Simulation summary

formula, space group, system, method, remark, result, observed
double perovskite barium zinc tungstate, -, -, HSE06@PBE, -, theoretical lowest direct bandgap 4.937 eV, -
La4GeAsTe2, P2/m, (111) surface, r2SCAN+rVV10, -, E_surf 0.7 J/m^2, -
ordered Rb0.8K0.2F, "I4/m, #87", -, DFT (r2SCAN), -, E_above_hull 5 meV atom⁻¹; cohesive energy Ec 3.70 eV per atom; volumetric mass density 3.65 g/cm³, -
Sn2Sb2Te5, "P-3m1, #164", -, r2SCAN+rVV10, -, density of states at the Fermi level with spin-orbit coupling 0.003 per eV per atom, -
NaSr2AcS4, P2/m, -, r2SCAN+rVV10, -, average Bader volume of Na 9.9 Å³; average Bader volume of Sr 18.8 Å³; average Bader volume of Ac 24.7 Å³; average Bader volume of S 36.2 Å³, -
SrMg2S3, "P-3m1, #164", S self-interstitial, r2SCAN with HSE06 band edges, -, unpaired electron count at charge +2 0.00; unpaired electron count at charge +1 1; unpaired electron count at charge 0 0.00, -
wadsleyite-type manganese orthogermanate, -, -, hybrid DFT (HSE06), -, theoretical minimum direct band gap 1.96 eV, -
ordered CdSe0.5S0.25Te0.25, "P1, #1", "P1 configuration, 80% heteroatomic pairs", SCAN, -, electron band mass 0.09 m_e, -
Ba2CuTe2F2, P-4m2, -, r2SCAN+rVV10, -, minimum Cu–Te interatomic distance 2.58 Å; minimum Ba–F interatomic distance 2.66 Å, -
C10H11NOS, "P-1, #2", -, r2SCAN+rVV10, -, E_form -0.1 eV per atom, -
BaTe2O6, "Cmcm, #63", -, DFT (r2SCAN), -, "κL along a at 300 K (BTE, r2SCAN) 2.57 W m⁻¹ K⁻¹; b-axis κl at T = 300 K obtained by solving the BTE with the r²SCAN functional 0.71 W m⁻¹ K⁻¹; κph ∥ c (300 K, BTE, r2SCAN) 2.16 W m⁻¹ K⁻¹; thermal-conductivity-weighted median phonon mean free path at 300 K from r2SCAN BTE calculations 2.8 nm; r2SCAN-BTE orientationally averaged lattice thermal conductivity at 300 K in the isotopically pure limit 1.82 W m⁻¹ K⁻¹; four-phonon scattering fraction for heat-carrying modes at 300 K from the Boltzmann transport equation with r2SCAN 14.5 %", -
Fr2Np2O7, "C2/m, #12", -, DFT (r2SCAN), -, effective mass of electrons along the crystallographic a axis 1.9 m_e; electron effective mass me* along the b direction 4.0 m_e, -
LaRu2Sb2, "I4/mmm, #139", -, DFT (r2SCAN), -, spectral position of the reflectivity minimum 450 nm; dip reflectivity R_dip 37 %, -
Sc4Au2O, "I4/mmm, #139", -, DFT (r2SCAN), -, "plasma frequency ωp 2.96 eV; rms electron group velocity at EF 2.60 ×10⁵ m/s; product of electrical resistivity ρ and carrier mean free path λ 17.1 ×10⁻¹⁶ Ω m²; ħω_p,min 2.00 eV; largest principal plasma frequency 3.34 eV; ρ0λ along the best axis 14.1 ×10⁻¹⁶ Ω m²", -
ordered Hf0.5Zr0.5O2, "P4/nbm, #125", p-type carriers, r2SCAN with spin–orbit coupling, -, max. power factor/τ (T = 300 K) 60 ×10¹⁰ W/(m K² s); max. power factor/τ (T = 600 K) 100 ×10¹⁰ W/(m K² s); max. power factor/τ (T = 900 K) 120 ×10¹⁰ W/(m K² s), -
Mo2RuAl5, "P4/mmm, #123", "neutral missing Ru atom, supercell of 32 atoms", TPSS, -, average DOS within approximately ±0.4 eV of the Fermi level 0.645 states/eV per atom, -
Mg2Ag3Sn, "P2/m, #10", -, DFT (r2SCAN), -, E_form -0.1 eV per atom, -
SrHBr3, "Pna21, #33", -, r2SCAN+rVV10, -, energy separation ΔE to the next valence band 0.00 eV, -
Hg3Zn3S4Se2, "P3m1, #156", -, DFT (r2SCAN), doubtful, c-axis component of the lattice thermal conductivity tensor at 300 K 0.596 W m⁻¹ K⁻¹, -
WC-type niobium nitride, -, -3% [11-20] uniaxial strain, vdW-DF3-opt2, -, lowest q = 0 optical phonon frequency ν_opt (minus sign if imaginary) 527.2 cm^-1, -
Fe2ScO2(BO3), Pbam, -, r2SCAN+U, -, average Bader volume of Fe 9.6 Å³; average Bader volume of Sc 8.2 Å³; average Bader volume of B 1.6 Å³; average Bader volume of O 13.1 Å³, -
Al2SiSe, I-42d, -, DFT (PBEsol), -, theoretical lowest direct bandgap 1.240 eV, -
a-Fe69Si17B14 (at.%), -, -, DFT (r2SCAN), a learned potential made the glass, specific mass 6.83 g/cm³, -
Cs2Te, Pnma, -, G0W0 with spin-orbit coupling, -, theoretical band gap 3.4 eV, band gap 3.3 eV